First-principles data

When CsPN2 [Fd-3m] is calculated with DFT (LDA) (remark: doubtful), the hole effective mass (harmonic mean over directions) is 0.695 m0.
We ran r²SCAN+D3(BJ) on C10H22Cl4Se2Sn [C2/c] (at 2 GPa) (remark: doubtful) and found that its hole effective mass (harmonic mean over directions) is 4.745 m0.
When monoclinic Ga2S3 (under +1.12% shear between [001] and [010]) is calculated with DFT (LDA), the hole effective mass (harmonic mean over directions) is 1.247 m0.
We ran DFT (r2SCAN) on AlGa3InSb5 [Cm, #8] and found that its hole effective mass (harmonic mean over directions) is 0.083 m0.